GGA-PBEsol predicts that Ag4SeSO8 (F222) has a unit cell volume of 783.4 Å³ and a number of atoms in the cell of 56. r²SCAN gives ZrCaSb2 (Cm) a unit cell volume of 230.0 Å³ and a number of formula units Z of 2. HSE06 predicts that Cd2SiO4 (C2/m) has a unit cell volume of 152.2 Å³ and a number of formula units Z of 2. LDA predicts that AlInS2 (I212121) has a unit cell volume of 392.3 Å³ and a number of atoms in the cell of 16. GGA-PBE predicts that V2HgP4O14 (P-1) has a unit cell volume (Z = 1) of 271.7 Å³ and a volume per atom of 12.94 Å³. r2SCANh predicts that ZnLiCsCl4 (I-4) has a unit cell volume of 447.9 Å³ and a number of formula units Z of 2. r²SCAN predicts that BiCdRbBr6 (P312) has a unit cell volume of 349.0 Å³ and a number of atoms in the cell of 9. GGA-PBE gives ZrInS2 (R-3m) a unit cell volume (hexagonal axes, 12 atoms) of 286.8 Å³. r²SCAN gives ScZr2NiIr2Al3 (Amm2) a unit cell volume of 301.0 Å³ and a number of atoms in the cell of 18. GGA-PBEsol gives CsCuCdSeS (C2/m) a unit cell volume (20 atoms) of 547.5 Å³ and a volume per atom of 27.37 Å³. r²SCAN gives half-Heusler BiPtPr a unit cell volume (12 atoms) of 324.7 Å³. GGA-PBEsol gives GaNaH (R-3m) a unit cell volume (hexagonal axes) of 305.6 Å³, a number of formula units Z of 6 and a volume per atom of 16.98 Å³. MACE-MPA-0+D3(BJ) (machine-learned potential) gives Y6S3Te2Se4 (P1) a unit cell volume (Z = 1) of 420.0 Å³ and a volume per atom of 28.00 Å³. r²SCAN gives Pt8Ta (I4/mmm) a unit cell volume of 277.5 Å³, a number of atoms in the cell of 18 and a volume per atom of 15.41 Å³. r²SCAN predicts that Y3AsS2 (P-3m1) has a unit cell volume of 133.8 Å³ and a number of atoms in the cell of 6. r2SCAN+rVV10 gives Cs2SiBrCl5 (I4mm) a unit cell volume (18 atoms) of 527.4 Å³. r²SCAN predicts that RhTlSe2 (R-3m) has a unit cell volume (hexagonal axes, 12 atoms) of 274.0 Å³. SCAN gives SiGe2C5 (I-42m) a unit cell volume (16 atoms) of 157.6 Å³. PET-OMat-S (machine-learned potential) predicts that PbCoGdSi2 (Aem2) has a unit cell volume (Z = 4) of 389.2 Å³. MACE-MPA-0 (machine-learned potential) predicts that SnY4La4Ge3C2 (Amm2) has a unit cell volume (28 atoms) of 737.5 Å³ and a volume per atom of 26.34 Å³. r²SCAN predicts that CsBr (P63/mmc) has a unit cell volume (Z = 2) of 195.3 Å³. r2SCAN+U gives NpFr2O4 (I4/mmm) a unit cell volume (Z = 2) of 300.7 Å³. MACE-MPA-0 (machine-learned potential) gives Ag3Co (P-6m2) a unit cell volume of 65.58 Å³, a number of atoms in the cell of 4 and a volume per atom of 16.39 Å³. r2SCAN+rVV10 predicts that RhTaMoO7 (P63mc) has a unit cell volume (Z = 2) of 269.8 Å³.